Calculated properties

* ThAgSbO (space group P4/nmm): r2SCAN meta-GGA total magnetic moment 0.00 μB per formula unit
* hexagonal MoN2Zn (space group P63mc): r²SCANh total magnetic moment 0.00 μB per formula unit
* orthorhombic PdTi4Zn3 (space group Pmma): r2SCAN meta-GGA total magnetic moment 0.00 μB per formula unit
* orthorhombic LuO8RbW2 (space group Pccm): r²SCANh total magnetic moment 0.00 μB per formula unit